First-principles data

Crystal  Symmetry  Functional  Result
Ru3As  #223  MS-PBEl  volume of the conventional unit cell 113.1 Å³; number of formula units Z 2; volume per atom 14.14 Å³
Ba2AuZnGe2  P-6m2  r2SCAN  volume of the conventional unit cell (Z = 1) 168.4 Å³
V2WMo2  R-3m  MACE-MPA-0 (machine-learned potential)  volume of the conventional unit cell (hexagonal axes) 223.8 Å³; number of formula units Z 3
HgCrO4  P21/c  r2SCAN+U  volume of the conventional unit cell 346.8 Å³; number of atoms in the cell 24
ZrNbTi2V2Ru2  P-4m2  r2SCAN  volume of the conventional unit cell (Z = 1) 127.8 Å³; volume per atom 15.97 Å³
Sr5Bi6NiO12Br6  #38  r2SCAN+rVV10  volume of the conventional unit cell (60 atoms) 1220 Å³
KBa2Nb3O10  #107  r2SCAN  volume of the conventional unit cell 471.7 Å³; number of atoms in the cell 32
PtS2  #166  r2SCAN+rVV10  volume of the conventional unit cell (hexagonal axes) 178.7 Å³; number of formula units Z 3
NbW2Mo3  #38  LDA  volume of the conventional unit cell 186.5 Å³; number of formula units Z 2
TlPu2F7  Cmmm  r2SCAN  volume of the conventional unit cell (20 atoms) 396.2 Å³
zinc-blende CdSe  #216  bond-order (force field)  volume of the conventional unit cell 220.8 Å³; number of formula units Z 4
chalcopyrite MgSiN2  I-42d  PET-OMat-S+D3(BJ) (machine-learned potential)  volume of the conventional unit cell (16 atoms) 168.6 Å³; volume per atom 10.54 Å³
Ba2CdSb2  #36  HSE06  volume of the conventional unit cell (Z = 4) 767.6 Å³
Pb2ZrTiO6  Fm-3m  PBEsol  volume of the conventional unit cell 522.0 Å³; number of atoms in the cell 40
Sc4PdNi2Zn  #166  r2SCAN  volume of the conventional unit cell (hexagonal axes) 405.3 Å³; number of formula units Z 3
CSe2  #136  HSE06+D3  volume of the conventional unit cell 213.1 Å³; number of atoms in the cell 6
VNi2Be3  #191  r2SCAN  volume of the conventional unit cell 58.68 Å³; number of formula units Z 1
LaYIn4  P6/mmm  r2SCAN  volume of the conventional unit cell (Z = 1) 160.4 Å³
Na3In  Fm-3m  WC  volume of the conventional unit cell 461.3 Å³; number of atoms in the cell 16
MgZn4S4Te  #119  r2SCAN  volume of the conventional unit cell 436.8 Å³; number of formula units Z 2
Mn2Bi3  #167  MACE-MPA-0 (machine-learned potential)  volume of the conventional unit cell (hexagonal axes, Z = 6) 755.5 Å³
In6Al7  #166  PET-MAD-S 1.6 (machine-learned potential)  volume of the conventional unit cell (hexagonal axes) 805.3 Å³; number of atoms in the cell 39; volume per atom 20.65 Å³
Zr2PdP3  #115  r2SCAN+SOC  volume of the conventional unit cell 104.0 Å³; number of formula units Z 1; volume per atom 17.33 Å³
LaTlSeTe  R3m  PET-MAD-S 1.6 (machine-learned potential)  volume of the conventional unit cell (hexagonal axes) 426.6 Å³; number of atoms in the cell 12
KRu2Sb2  #139  r2SCAN  volume of the conventional unit cell 249.5 Å³; number of atoms in the cell 10; volume per atom 24.95 Å³
SrMgCuGa  #160  LDA  volume of the conventional unit cell (hexagonal axes, Z = 3) 270.5 Å³
HAsO3  #8  r2SCAN+rVV10  volume of the conventional unit cell (20 atoms) 190.4 Å³; volume per atom 9.520 Å³
MoCl3  R-3c  LDA  volume of the conventional unit cell (hexagonal axes) 479.9 Å³; number of formula units Z 6; volume per atom 20.00 Å³
Li3AgGe  #166  r2SCAN+rVV10  volume of the conventional unit cell (hexagonal axes, Z = 6) 456.6 Å³
ZnAl2S2Se2  #35  LDA  volume of the conventional unit cell (Z = 2) 296.2 Å³
FeNi3  #225  PBEsol  volume of the conventional unit cell (16 atoms) 170.9 Å³; volume per atom 10.68 Å³
InGaO3  #8  PBEsol  volume of the conventional unit cell 238.4 Å³; number of formula units Z 4